Calculated properties

| Compound | Space group | Case | lab value | Method | Remark | Result |
|---|---|---|---|---|---|---|
| intermetallic SrAgZn2In | Imm2 | - | - | DFT-r2SCAN | - | Re εr at 633 nm wavelength -15; imaginary relative permittivity (2nk) at 633 nm 14 |
| intermetallic Fe2Pt2Ni5 | C2/m | - | - | r2SCAN-L | - | electronic DOS in a window of about ±0.2 eV centered on the Fermi energy 0.958 states/eV per atom; spin polarisation in the vicinity of the Fermi level -67.80 %; maximum local spin moment 2.849 μB |
| MgZnSe2 (magnesium zinc selenide) | P-4m2 | - | - | GW (G0W0 from r2SCAN) | - | calculated band-gap energy 3.58 eV |
| MnTi(PO4)2 | R3 | - | - | r2SCAN+U | - | electron density-of-states effective mass 14 mₑ; effective conduction band density of states (300 K) 1.4e+21 cm^-3; ΔE to next CB (same spin) 0.07 eV; energy offset to the CBM of the other spin channel 0.00 eV; hole effective mass mh* 46 mₑ; hole DOS mass mdh 17 mₑ |
| SnO2 (tin oxide) | Pbcn | 119Sn nuclear gamma resonance (NGR) spectrum | - | DFT-r2SCAN | - | mean isomer shift δ with respect to CaSnO3 or SnO2 0.04 mm/s |
| Al7P2As4Sb | R3m | - | - | PET-OMAD-S (machine-learned potential) | - | mean atomic volume 22.9 Å^3/atom |
| Rb3RhF7 (rubidium rhodium fluoride) | Cm | - | - | DFT-r2SCAN | - | me* along b 22 mₑ; me* at 19° from [101] 49 mₑ |
| K2S3O6 | Pnma | - | density = 2.32 g/cm³ (K5_1 type) | DFT-r2SCAN | - | energy above the ground-state hull 41 meV/atom; atomisation energy per atom 4.11 eV per atom; mass density 2.34 g/cm3 |
| a-Si0.62Al0.38O0.525N0.857 | - | - | - | r2SCAN+rVV10 | a learned potential made the glass | Cahill-Watson-Pohl minimum thermal conductivity at room temperature 1.5 W/m-K; Cahill–Pohl κ_min in the high-temperature limit 2.1 W/m-K; longitudinal acoustic velocity 8.98 km s⁻¹; transverse sound velocity 5.06 km s⁻¹ |
| Pb4P2IBr | P2/m | cell parameters taken from Ba4P2IBr | - | PBEsol+SOC | - | softest optical mode frequency at q = 0 (negative if unstable) -65.18 cm-1 |
| BeCN2 | I-42d | - | - | DFT-r2SCAN | signs depend on the cell's orientation | r41^el -0.06 pm/V; r63^el -0.10 pm/V |
| VMoO5 (vanadium molybdenum oxide) | Cm | - | - | r2SCAN+U+rVV10 | - | unsigned quadrupole coupling constant (QCC) of Mo 8.18 MHz; maximum molybdenum nuclear quadrupole resonance (NQR) frequency 2.40 MHz |